First-principles data

I4/mmm WSi2(110) on P-4m2 Si3Ge(110) [diamond structure (100)] was studied in r²SCAN+rVV10 (remark: this method failed a lab check: work of separation), where its work of separation W_sep equals 2.66 J/m². Within r²SCAN+rVV10, InSe(0001) [P63/mmc] on a tetragonal CdGeAs2(110) substrate is found to have a work of separation W_sep of 0.21 J/m², a shortest film–substrate distance of 3.42 Å and a potential step due to the interface dipole of -0.01 eV. P6/mmm NbAu2(10-10) on Pm-3m RuAl(110), fit 2 was studied in r²SCAN+rVV10, where its work of separation W_sep equals 4.69 J/m², its shortest film–substrate distance equals 2.44 Å and its work function difference (NbAu2 minus RuAl) equals -0.802 eV. Within r²SCAN+rVV10, rhombohedral ZnPtF6(01-12) on a rhombohedral RbLuSe2(10-14) substrate is found to have a work of separation W_sep of 0.55 J/m², a shortest film–substrate distance of 2.13 Å and a potential step due to the interface dipole of 2.10 eV. Within r²SCAN+rVV10, orthorhombic Cu2GeTe3(010) on a C15 MgCu2(110) substrate is found to have a work of separation W_sep of 1.59 J/m², a shortest film–substrate distance of 2.39 Å and a work function difference (Cu2GeTe3 minus MgCu2) of 0.49 eV. Within r²SCAN+rVV10, rhombohedral SmSI(0001) on an orthorhombic RuP2(010) substrate is found to have a work of separation W_sep of 0.23 J/m², a shortest film–substrate distance of 3.50 Å and a potential step due to the interface dipole of -0.23 eV. Within r²SCAN+rVV10, rutile RuO2(110) on a rutile IrO2(110) substrate is found to have a work of separation W_sep of 3.81 J/m², a shortest film–substrate distance of 1.93 Å and a work function difference (RuO2 minus IrO2) of -0.563 eV. Im-3m Cr(100) on P63mc CdBr2(0001) [4H polytype] was studied in r²SCAN+rVV10 (remark: this method failed a lab check: work of separation), where its work of separation W_sep equals 0.59 J/m². hexagonal TaS2(0001) on a cubic SrS(100) substrate was studied in r²SCAN+rVV10 (remark: this method failed a lab check: work of separation), where its work of separation W_sep equals 0.456 J/m². Within r²SCAN+rVV10, R-3m TlBiS2(10-14) on F-43m InP(110), fit 3 is found to have a work of separation W_sep of 0.749 J/m², a shortest film–substrate distance of 2.57 Å and a potential step due to the interface dipole of -0.690 eV. Within r²SCAN+rVV10, Sn(100) on PbWO4(101) (scheelite structure) (remark: this method failed a lab check: a work of adhesion's change between two substrates) is found to have a work of separation W_sep of 0.39 J/m², an adhesion energy Wad (capped at twice the metal's surface energy) of 0.39 J/m² and an equilibrium contact angle of 110 deg. tetragonal TaMoN(001) on a cubic PbS(100) substrate was studied in r²SCAN+rVV10 (remark: this method failed a lab check: work of separation), where its work of separation W_sep equals 1.22 J/m². P63/mmc C(0001) on R-3 In6WO12(0001) was studied in r²SCAN+rVV10 (remark: this method failed a lab check: work of separation), where its work of separation W_sep equals 0.375 J/m². Pb(111) on La2SiO5(100) (X1 oxyorthosilicate structure) was studied in r²SCAN+rVV10 (remark: this method failed a lab check: a work of adhesion's change between two substrates), where its work of separation W_sep equals 0.61 J/m², its adhesion energy Wad (capped at twice the metal's surface energy) equals 0.61 J/m² and its equilibrium contact angle equals 72 deg. Within r²SCAN+rVV10, Fd-3m TiW(110) [bcc (110)] on C2/m HgCdO2(100) (remark: this method failed a lab check: work of separation) is found to have a work of separation W_sep of 4.66 J/m². trigonal ZrTe2(0001) on a cubic GaP(111)B substrate was studied in r²SCAN+rVV10 (remark: this method failed a lab check: work of separation), where its work of separation W_sep equals 0.251 J/m². Within r²SCAN+rVV10, Fm-3m Al(100) on Fm-3m Ba2MgWO6(110), fit 4 (remark: this method failed a lab check: work of separation) is found to have a work of separation W_sep of 1.18 J/m². Within r²SCAN+rVV10, C15 YRh2(100) on a hexagonal Zr5Si3(10-10) substrate is found to have a work of separation W_sep of 3.82 J/m², a shortest film–substrate distance of 2.29 Å and a work function difference (YRh2 minus Zr5Si3) of 0.597 eV. Within r²SCAN+rVV10, rock-salt LiI(100) on a tetragonal AgGaS2(101) substrate is found to have a work of separation W_sep of 0.353 J/m², a shortest film–substrate distance of 2.38 Å and a potential step due to the interface dipole of -0.613 eV. Within r²SCAN+rVV10, zircon-type HfSiO4(100) on a trigonal Pd3P2S8(0001) substrate is found to have a work of separation W_sep of 0.162 J/m², a shortest film–substrate distance of 2.82 Å and a potential step due to the interface dipole of 1.04 eV. Within r²SCAN+rVV10, rhombohedral BiAlO3(11-20) on an orthorhombic LaGaO3(001) substrate is found to have a work of separation W_sep of 3.04 J/m², a shortest film–substrate distance of 1.86 Å and a potential step due to the interface dipole of 0.487 eV. Within r²SCAN+rVV10, Fm-3m Al(110) on Fm-3m CeO2(110), fit 3 (remark: this method failed a lab check: work of separation) is found to have a work of separation W_sep of 2.48 J/m². Within r²SCAN+rVV10, Im-3m Nb(100) on Fm-3m MgO(100) (remark: this method failed a lab check: work of separation) is found to have a work of separation W_sep of 1.12 J/m². fcc Ag(111) on a monoclinic Zn2V2O7(110) substrate was studied in r²SCAN+rVV10 (remark: this method failed a lab check: work of separation), where its work of separation W_sep equals 0.669 J/m².